Simulation summary

formula  space group  theory  result
BaInAu2Zn2  C2/m  GGA-PBEsol  cell volume (12 atoms) 268.5 Å³; volume per atom 22.37 Å³
Mg2In3Sb4Cl  I-4m2  HSE  cell volume 652.4 Å³; number of atoms in the cell 20